{"compound": "NiPd₃Cu₂ intermetallic", "space_group": "#164", "system": "double counting: fixed, bands: pbesol, kelvin: 600", "method": "PBEsol+DMFT at 600 K with a fixed double counting, paramagnetic", "PM-state E_gap (DMFT) [eV]": 0.0, "maximum persistent local magnetic moment along one axis in the paramagnetic state (DMFT) [μB]": 0.85, "largest instantaneous local magnetic moment along one axis from DMFT [μB]": 1.07}
{"compound": "Ti6PtAu", "space_group": "Pm-3", "method": "r²SCAN+DMFT at 600 K with a fixed double counting, paramagnetic", "PM-state E_gap (DMFT) [eV]": 0.0, "DMFT mass renormalization": 1.20, "instantaneous on-site magnetic moment m_inst (DMFT) [μB]": 1.62}
{"compound": "zirconium niobium carbide ZrNb₂C₂", "space_group": "#166", "system": "double counting: fixed, bands: pbesol, kelvin: 600", "method": "PBEsol+DMFT at 600 K with a fixed double counting, paramagnetic", "PM-state E_gap (DMFT) [eV]": 0.0, "DMFT mass renormalization": 1.06, "DMFT electronic specific heat coefficient per formula unit [mJ/(mol K²)]": 3.5, "DMFT persistent local moment [μB]": 0.00, "instantaneous on-site magnetic moment m_inst (DMFT) [μB]": 1.667}
{"compound": "copper iron oxide CuFe₃O₆", "space_group": "#206", "system": "double counting: following, kelvin: 600", "method": "PBEsol+DMFT at 600 K, paramagnetic", "PM-state E_gap (DMFT) [eV]": 0.0, "maximum persistent local magnetic moment along one axis in the paramagnetic state (DMFT) [μB]": 4.51, "largest instantaneous local magnetic moment along one axis from DMFT [μB]": 4.57}